Computed values

SnGe7Te8 (R3m) by r²SCAN+rVV10 => potential-well depth of the polar phase (upper limit) 19.5 meV per atom, energy difference ΔE (non-polar reference minus polar structure) 19.5 meV per atom